## monoclinic HPbSI (C2/m)
r²SCAN+rVV10 results
density: 5.930 g/cm³
mean distance to the nearest neighbour: 2.159 Å
lattice constant a: 12.11 Å
lattice constant b: 4.397 Å
lattice constant c: 8.874 Å
β of the conventional cell: 119.5 °

## tetragonal La2Ag (I4/mmm)
DFT-r2SCAN results
electrons per atom (filled shells, La 5d): 2.3
band centre from the Fermi level (filled shells, La 5d): -1.21 eV
electrons per atom (filled shells, La 4f): 0.1
band centre from the Fermi level (filled shells, La 4f): -1.00 eV
electrons per atom (filled shells, Ag 4d): 9.7
band centre from the Fermi level (filled shells, Ag 4d): -5.04 eV

## monoclinic ordered K0.5Na1.5AuBi (Pm)
r²SCAN shifted to the HSE06 gap + spin-orbit coupling results
refractive index at 589 nm (along b): 2.84
refractive index at 589 nm (nearly perpendicular to the bc plane): 3.54
refractive index at 589 nm (at 3° from c): 3.70

## orthorhombic YRu2Ge3 (Cmcm)
DFT-r2SCAN results
interband ε2 (3 eV): 15
interband ε2 (5 eV): 11

## hexagonal Zr2PdAs2 (P6_3/mmc)
DFT-r2SCAN results
plasma frequency: 2.18 eV
rms Fermi velocity: 4.91 ×10⁵ m/s
resistivity times mean free path: 54.6 ×10⁻¹⁶ Ω m²
lowest plasma frequency: 2.17 eV
highest plasma frequency: 2.19 eV
resistivity times mean free path along best axis: 54.0 ×10⁻¹⁶ Ω m²

## triclinic MnGa7Ta8F48 (P1)
DFT-r2SCAN results
volume: 16.1 Å³/atom

## rhombohedral Ba3Tm4O9 (R3)
DFT-r2SCAN results
energy of formation: -3.57 eV/atom

## alpha-quartz silicon(IV) oxide, complex of a C-on-O substitution and a Ga-on-Si substitution
DFT-HSE06 results
remark: C_O–Ga_Si(+3) can rearrange into a lower defect; C_O–Ga_Si(+3) may not be converged; C_O–Ga_Si can rearrange into a lower defect; the host may rearrange around C_O–Ga_Si(+3)
binding energy (positive if they attract) (Fermi level at the valence band's top): 6.16 eV